Calculated properties

When Bi2CaO6 [P-31m, #162] is calculated with r2SCAN+rVV10, the total magnetization is 0.00 μB per formula unit.